Formula & Functional & Unit cell volume (2 atoms) [Å³] & Volume per atom [Å³] \\
\hline
bcc K & PET-OMAD-S (machine-learned potential) & 141.0 & 70.52 \\